chromium titanium selenide (Cr<sub>4</sub>TiSe<sub>8</sub>) [P-3m1, #164]; DFT (r2SCAN) (remark: metallic, and in good metals electrons carry most of the heat); Pugh ratio (K/G): 1.39; longitudinal acoustic velocity: 4.20 km/s; shear-wave speed c<sub>s</sub>: 2.55 km/s; mean acoustic wave velocity: 2.82 km/s; T<sub>D</sub>: 305 K; amorphous limit of the lattice thermal conductivity: 0.68 W m⁻¹ K⁻¹
intermetallic Ag<sub>4</sub>ZnIn<sub>2</sub> [C2/m, #12]; DFT (r2SCAN) (remark: metallic, and in good metals electrons carry most of the heat); Pugh ratio (K/G): 3.34; longitudinal acoustic velocity: 3.49 km/s; shear-wave speed c<sub>s</sub>: 1.61 km/s; mean acoustic wave velocity: 1.82 km/s; T<sub>D</sub>: 202 K; amorphous limit of the lattice thermal conductivity: 0.52 W m⁻¹ K⁻¹
intermetallic SrCaGa<sub>3</sub> [Cmcm, #63]; DFT (r2SCAN) (remark: metallic, and in good metals electrons carry most of the heat); Pugh ratio (K/G): 1.39; longitudinal acoustic velocity: 4.51 km/s; shear-wave speed c<sub>s</sub>: 2.74 km/s; mean acoustic wave velocity: 3.03 km/s; T<sub>D</sub>: 304 K; amorphous limit of the lattice thermal conductivity: 0.63 W m⁻¹ K⁻¹
Sc3Rh2Zn [P4/mmm]; DFT (r2SCAN) (remark: metallic, and in good metals electrons carry most of the heat); Pugh ratio (K/G): 2.14; longitudinal acoustic velocity: 5.43 km/s; shear-wave speed c<sub>s</sub>: 2.91 km/s; mean acoustic wave velocity: 3.25 km/s; T<sub>D</sub>: 375 K; amorphous limit of the lattice thermal conductivity: 0.94 W m⁻¹ K⁻¹